Calculated properties

crystal	symmetry	method	result
Sr₃CuMnO₆	#15	r²SCAN+U	average Bader volume per Sr atom 15.9 Å³; average Bader volume per Cu atom 11.3 Å³; average Bader volume per Mn atom 6.6 Å³; average Bader volume per O atom 13.2 Å³
Ni₂Ru	#12	r²SCAN	average Bader volume per Ni atom 10.6 Å³; average Bader volume per Ru atom 13.7 Å³
ScCu₂Ga	#194	r²SCAN	average Bader volume per Sc atom 11.0 Å³; average Bader volume per Cu atom 16.1 Å³; average Bader volume per Ga atom 17.3 Å³
CaAgAu₂Ga	#119	r²SCAN	average Bader volume per Ca atom 14.1 Å³; average Bader volume per Ag atom 19.6 Å³; average Bader volume per Au atom 27.0 Å³; average Bader volume per Ga atom 16.8 Å³
CaLa₂InC	#123	r²SCAN	average Bader volume per Ca atom 15.5 Å³; average Bader volume per La atom 26.0 Å³; average Bader volume per In atom 50.9 Å³; average Bader volume per C atom 20.1 Å³
YSnBr₅	#11	r²SCAN+rVV10	average Bader volume per Y atom 14.9 Å³; average Bader volume per Sn atom 23.2 Å³; average Bader volume per Br atom 35.5 Å³
Tl₂Zr(AsO₄)₂	#147	r²SCAN	average Bader volume per Tl atom 31.6 Å³; average Bader volume per Zr atom 10.1 Å³; average Bader volume per As atom 7.5 Å³; average Bader volume per O atom 16.6 Å³
LaMgInTe₃	#63	r²SCAN+rVV10	average Bader volume per La atom 23.6 Å³; average Bader volume per Mg atom 7.2 Å³; average Bader volume per In atom 31.7 Å³; average Bader volume per Te atom 48.8 Å³
MgCoSi	P4/nmm	r²SCAN	average Bader volume per Mg atom 6.1 Å³; average Bader volume per Co atom 14.2 Å³; average Bader volume per Si atom 23.0 Å³
Sr₃HfV₂O₉	#5	r²SCAN+U	average Bader volume per Sr atom 15.8 Å³; average Bader volume per Hf atom 9.4 Å³; average Bader volume per V atom 6.7 Å³; average Bader volume per O atom 12.7 Å³
Fe₆Co	#148	r²SCAN	average Bader volume per Fe atom 11.5 Å³; average Bader volume per Co atom 11.9 Å³
Mg₁₁Co₂	#217	r²SCAN	average Bader volume per Mg atom 10.7 Å³; average Bader volume per Co atom 67.4 Å³
V₄W₄Cr	#139	r²SCAN	average Bader volume per V atom 11.4 Å³; average Bader volume per W atom 17.7 Å³; average Bader volume per Cr atom 11.1 Å³
TiNb14V	P4/mmm	r²SCAN	average Bader volume per Ti atom 12.1 Å³; average Bader volume per Nb atom 18.4 Å³; average Bader volume per V atom 14.3 Å³
AcUN3	Pm-3m	r²SCAN	average Bader volume per Ac atom 22.8 Å³; average Bader volume per U atom 14.2 Å³; average Bader volume per N atom 14.3 Å³
copper(II) molybdate	#13	r²SCAN+U	average Bader volume per Cu atom 8.9 Å³; average Bader volume per Mo atom 8.7 Å³; average Bader volume per O atom 11.9 Å³
TiTa₂W₃	#123	r²SCAN	average Bader volume per Ti atom 10.0 Å³; average Bader volume per Ta atom 14.7 Å³; average Bader volume per W atom 19.9 Å³
TiNbNi	#70	r²SCAN	average Bader volume per Ti atom 11.4 Å³; average Bader volume per Nb atom 18.2 Å³; average Bader volume per Ni atom 15.8 Å³
V₂Ni₃Ir₄	#12	r²SCAN	average Bader volume per V atom 8.6 Å³; average Bader volume per Ni atom 10.5 Å³; average Bader volume per Ir atom 16.5 Å³
Sc3Ru2In3	P-62m	r²SCAN	average Bader volume per Sc atom 11.2 Å³; average Bader volume per Ru atom 24.5 Å³; average Bader volume per In atom 25.0 Å³
Y₂ZnGa₃	#25	r²SCAN	average Bader volume per Y atom 16.5 Å³; average Bader volume per Zn atom 20.3 Å³; average Bader volume per Ga atom 22.7 Å³
C28H32NiP2S2	P-1	r²SCAN+rVV10	average Bader volume per Ni atom 14.4 Å³; average Bader volume per C atom 11.7 Å³; average Bader volume per P atom 10.4 Å³; average Bader volume per H atom 6.6 Å³; average Bader volume per S atom 25.2 Å³
Y3UO7	Cmcm	r²SCAN+U	average Bader volume per Y atom 12.7 Å³; average Bader volume per U atom 15.6 Å³; average Bader volume per O atom 14.5 Å³
Ag₃SF	#146	r²SCAN	average Bader volume per Ag atom 20.6 Å³; average Bader volume per S atom 20.1 Å³; average Bader volume per F atom 14.6 Å³